At the LDA level, Ca2LaNbO6 (calcium lanthanum niobium oxide) (No. 146) ((0001) plane strained biaxially by +1%) shows a V/N of 13.9 Å³ per atom.